Simulation summary

* MnSnS₄ in #10, +4.5% shear, axes [010] and [001]: rVV10 density of electronic states g(E) within roughly 0.2 eV on either side of the Fermi level 0.173 states/eV per atom, spin polarization near E_F -17.35 %, largest local magnetic moment (spin contribution) 2.835 Bohr magnetons, strain energy per atom 5.950 meV per atom, τ 2.051 GPa
* Mg₂ScSn in #123, +1.2% biaxial strain parallel to (001): HSE06 density of electronic states g(E) within roughly 0.2 eV on either side of the Fermi level 0.299 states/eV per atom, average Fermi velocity 7.895 10⁵ m/s, strain energy per atom 3.034 meV per atom, mean in-plane stress (negative in compression) 1.683 GPa
* Hf₃S₃SeTe₂ in #157: vdW-DF3-opt2 density of electronic states g(E) within roughly 0.2 eV on either side of the Fermi level 0.107 states/eV per atom
* Sr₂Ru₄Si₂AsP in #38, ε_[010] = -3%, uniaxial: HSE06 density of electronic states g(E) within roughly 0.2 eV on either side of the Fermi level 0.352 states/eV per atom, uniaxial tensile stress (negative in compression) -8.591 GPa
* Y₃ZnGa₃Ge₂ in #189: r²SCAN density of electronic states g(E) within roughly 0.2 eV on either side of the Fermi level 0.305 states/eV per atom
* rock-salt VC in Fm-3m, +3.38% shear strain between [110] and [001]: TASK density of electronic states g(E) within roughly 0.2 eV on either side of the Fermi level 0.504 states/eV per atom, average Fermi velocity 5.191 10⁵ m/s
* Hf5W2 in R-3m: PBEsol (remark: doubtful: the cells may differ in a second way, such as a distortion that only some of them made, so their differences needn't come from the stated change) density of electronic states g(E) within roughly 0.2 eV on either side of the Fermi level 1.389 states/eV per atom, G_H 30.36 GPa, aggregate Young's modulus Y (VRH) 84.92 GPa, elastic constant C11 187.4 GPa, elastic constant C12 111.5 GPa, elastic constant C13 113.5 GPa
* Y2Re2CSi2 in C2/m: LAK density of electronic states g(E) within roughly 0.2 eV on either side of the Fermi level 0.517 states/eV per atom
* BaMg₂AgIn in #107: r²SCAN+SOC density of electronic states g(E) within roughly 0.2 eV on either side of the Fermi level 0.771 states/eV per atom
* TaMo₂ in #63: OFR2 density of electronic states g(E) within roughly 0.2 eV on either side of the Fermi level 0.458 states/eV per atom
* Pt5GaP in P4/mmm: SCAN density of electronic states g(E) within roughly 0.2 eV on either side of the Fermi level 0.165 states/eV per atom
* Ce₂Ni₂Sn (001) in #71, d_slab = 3.9 Å: v2-sregTM density of electronic states g(E) within roughly 0.2 eV on either side of the Fermi level 1.466 states/eV per atom, spin polarization near E_F 77.90 %, largest local magnetic moment (spin contribution) 1.047 Bohr magnetons
* LiZn₂GaPb in #119, at the lattice parameters of LiZn₂GaAl: HISS density of electronic states g(E) within roughly 0.2 eV on either side of the Fermi level 0.149 states/eV per atom
* W₂Ir₃Pt₃ in #187: r²SCAN density of electronic states g(E) within roughly 0.2 eV on either side of the Fermi level 0.864 states/eV per atom
* YIrAl₂ in #63: optB86b-vdW density of electronic states g(E) within roughly 0.2 eV on either side of the Fermi level 0.640 states/eV per atom
* TiAl₂ in #59, +1.5% biaxial strain parallel to (001), zero out-of-plane strain: rSCAN density of electronic states g(E) within roughly 0.2 eV on either side of the Fermi level 0.623 states/eV per atom
* PtAgCu₂ in #10: WC density of electronic states g(E) within roughly 0.2 eV on either side of the Fermi level 0.353 states/eV per atom, average Fermi velocity 7.058 10⁵ m/s
* Mn₂GeSn in #123: HSE06 (remark: not the ground state) density of electronic states g(E) within roughly 0.2 eV on either side of the Fermi level 0.484 states/eV per atom, spin polarization near E_F -19.94 %, largest local magnetic moment (spin contribution) 3.458 Bohr magnetons
* FeRhCu₂ (100) in #119, d_slab = 3.7 Å: PBEsol density of electronic states g(E) within roughly 0.2 eV on either side of the Fermi level 0.437 states/eV per atom, largest local magnetic moment (spin contribution) 2.364 Bohr magnetons
* Zr2Ni3 in Cmce: LDA density of electronic states g(E) within roughly 0.2 eV on either side of the Fermi level 1.098 states/eV per atom
* InSn₃Bi in #11: LDA density of electronic states g(E) within roughly 0.2 eV on either side of the Fermi level 0.514 states/eV per atom
* SnPbAs₂ in #160: HSE06 density of electronic states g(E) within roughly 0.2 eV on either side of the Fermi level 0.383 states/eV per atom, average Fermi velocity 8.409 10⁵ m/s
* Ge₃Pb₄C₃ in #160: TASK density of electronic states g(E) within roughly 0.2 eV on either side of the Fermi level 0.319 states/eV per atom
* UCoGa₅ in #123, +1.5% biaxial strain parallel to (001), zero out-of-plane strain: r²SCAN density of electronic states g(E) within roughly 0.2 eV on either side of the Fermi level 0.491 states/eV per atom, strain energy per atom 6.236 meV per atom, mean in-plane stress (negative in compression) 3.801 GPa